{"compound": "D022 Pd3Tl", "method": "linear response in r2SCAN", "electron-phonon coupling constant λ (r2SCAN)": 0.13}